[DFT (PBE)] Ir: mean linear thermal expansivity at 300 K = 6.807 ppm/°C, mean Gruneisen parameter ⟨γ⟩ (300 K) = 2.529, constant-pressure heat capacity at 300 K = 25.08 J/(mol K), entropy at 298.15 K = 36.61 J/(mol K) [experiment: linear thermal expansion coefficient = 6.4 10⁻⁶/K (fcc), Grüneisen parameter = 1.97, heat capacity = 25 J/(mol K) (293 K), standard entropy = 8.48 cal/(mol K) (fcc, 298 K)]
[a learned potential, harmonic, on a structure that the potential relaxed and DFT didn't] B2 Be1 C2 in No. 9: edge ratio ν_high/ν_low of the lowest-lying vibrational band gap predicted by an ML potential (1 for a gapless spectrum) = 1, zero-point energy from a machine-learned potential = 136.6 meV/atom, vibrational entropy at 298 K from a machine-learning potential = 32.0 J/(mol K)
[DFT (PBEsol)] Ge5Si in I-4m2: lowest optical-branch frequency at the BZ center (negative for an imaginary mode) = 75.90 cm⁻¹, mean linear thermal expansivity at 300 K = 5.498 ppm/°C, mean Gruneisen parameter ⟨γ⟩ (300 K) = 0.708, constant-pressure heat capacity at 300 K = 136.20 J/(mol K), entropy at 298.15 K = 180.36 J/(mol K)
[DFT (PBEsol)] α-Ta2C in No. 164, at 3 GPa: entropy at 298.15 K = 71.28 J/(mol K) [experiment: Ta2C (P-3m1) at ambient pressure: standard entropy = 20.7 cal/(mol K) (298 K)]